| formula | functional | remark | vibrational entropy at 300 K [k_B per atom] | energy of zero-point motion [meV atom⁻¹] |
|---|---|---|---|---|
| non-crystalline Sn₁₅.₈Si₁₀.₄Zn₅.₄In₄.₃O₆₄.₂ | r²SCAN+rVV10 | a learned potential made the glass | 2.24 | 77.6 |